Calculated properties

When Al3 As6 Ga1 In4 N2 [Cm] is calculated with PET-OMat-S (machine-learned potential), the cell volume V is 718.4 Å³, the number of formula units Z is 2 and the volume per atom is 22.45 Å³.
When N4 Ta1 Tb1 Ti1 [Pnma] is calculated with DFT-r2SCAN, the cell volume V is 320.9 Å³ and the number of atoms in the cell is 28.
When Ag1 Al1 O4 Si1 [I-4] is calculated with DFT (LDA), the cell volume V (14 atoms) is 180.4 Å³.
When Cs2Sb2STe2Se [P1] is calculated with DFT-PBEsol, the cell volume V is 324.9 Å³ and the number of formula units Z is 1.
When Fe1 Li2 N6 Os1 [R-3] is calculated with DFT-PBE, the cell volume V (hexagonal axes, Z = 3) is 288.9 Å³.
When Fe17 Mg6 N1 O31 Zn1 [P1] is calculated with DFT-r2SCAN, the cell volume V (Z = 1) is 583.5 Å³ and the volume per atom is 10.42 Å³.
When Cu2 O2 S1 Sc2 Se1 [P4mm] is calculated with DFT-r2SCAN, the cell volume V (Z = 1) is 113.1 Å³.
When K2PtSb2 [Cmcm] is calculated with PET-OMat-S (machine-learned potential), the cell volume V (20 atoms) is 671.6 Å³.
When Bi2 Sn2 Te5 [Cm] is calculated with DFT-PBEsol, the cell volume V is 605.1 Å³ and the number of atoms in the cell is 18.
When hafnium oxide [Pca21] is calculated with PET-OMat-S (machine-learned potential), the cell volume V is 135.0 Å³, the number of formula units Z is 4 and the volume per atom is 11.25 Å³.
We ran DFT-r2SCAN on Co27 Hf1 Mn26 [Pm-3m] and found that its cell volume V is 628.6 Å³ and its number of formula units Z is 1.
When cadmium gallium selenide [P1] is calculated with PET-OMat-S (machine-learned potential), the cell volume V is 375.7 Å³ and the number of formula units Z is 2.
We ran DFT-PBEsol on α-CsCl [Pm-3m] and found that its cell volume V (2 atoms) is 67.48 Å³.
When tin diselenide [Fdd2] is calculated with DFT-r2SCAN, the cell volume V (Z = 8) is 780.4 Å³ and the volume per atom is 32.52 Å³.
We ran DFT-PBEsol on LaAu2ZnGe [I-4m2] and found that its cell volume V is 204.7 Å³ and its number of atoms in the cell is 10.
We ran DFT (LDA) on ScInAl2O6 [P-3m1] and found that its cell volume V (Z = 1) is 103.6 Å³ and its volume per atom is 10.36 Å³.